Calculated properties

formula & symmetry & system & theory & result \\
\hline
monoclinic SnGeOF$_{2}$ & C2/m & - & rev-vdW-DF2 & D$_{calc}$ 4.54 g/cm3 \\
trigonal YGaN$_{2}$ & P3m1 & - & MACE-MPA-0 (machine-learned potential) & G$_{H}$ 35.27 GPa; Young's modulus (Voigt–Reuss–Hill average) 94.29 GPa; elastic stiffness coefficient c$_{11}$ 136.8 GPa; elastic stiffness coefficient c$_{12}$ 70.24 GPa; elastic stiffness coefficient c$_{13}$ 78.00 GPa; elastic stiffness coefficient c$_{33}$ 139.6 GPa \\
BaHBO2 & P21/c & - & DFT-r2SCAN & high-frequency dielectric constant ε$_{∞}$ 3.04; frequency of the softest optical mode at the Brillouin-zone center 43 cm⁻¹; max. Gamma-point phonon frequency (incl. LO/TO splitting) 2230 cm⁻¹ \\
monoclinic HgGaSeTe & C2 & - & HSE06@PBE & theoretical lowest direct bandgap 1.701 eV \\
monoclinic CuC$_{5}$N$_{3}$H$_{4}$S & P2$_{1}$ & -1% biaxial strain in the (001) plane & PBE+D3(BJ) & a 3.699 Å; lattice constant b 10.45 Å; c 8.250 Å; D$_{calc}$ 2.119 g/cm3; average nearest-neighbor distance ⟨d$_{NN}$⟩ 1.234 Å; minimum first-shell distance around Cu 1.883 Å \\
tetragonal CsLuO$_{2}$ & I-42d & - & DFT-r2SCAN & static dielectric constant 9.4 \\
Ag₄TeSeS₆ & #6 & - & DFT-PBEsol & theoretical smallest direct band-gap energy E$_{g}$,dir 0.52 eV \\
trigonal BaCa$_{3}$Si$_{2}$O$_{8}$ & P-3 & - & DFT-HSE06 & theoretical VBM–CBM gap 6.61 eV \\